BeHgS2 [#160] | PBEsol | lowest zone-center optical phonon frequency (negative if imaginary): 56.90 cm⁻¹
Rb2PbBr4 [C2/m] | PBEsol | calculated direct band gap: 2.875 eV
Sr2SeI2 [#164] | r2SCAN+rVV10 | mean atomic volume: 38.8 Å³/atom
Sr2Pt3AuGe4 [#115] | r2SCAN | D(EF): 0.40 per eV per atom